First-principles data

formula & symmetry & theory & result \\
\hline
CuAl2O4 (copper aluminate) & Fd-3m, no. 227 & vdW-DF-cx & net magnetic moment 1.00 μB per formula unit \\
H2 K2 O1 Zn1 & Cmcm, no. 63 & r2SCAN & magnetic moment 0.00 μB per formula unit \\